Computed values

1. gadolinium iron nitride Gd2FeN3 in Immm, No. 71: r2SCAN meta-GGA shear modulus of elasticity 114 GPa, modulus of elasticity 281 GPa
2. Y-Zr-Ni compound YZrNi2 in Amm2, No. 38: r2SCAN meta-GGA net magnetization 0.00 μB/atom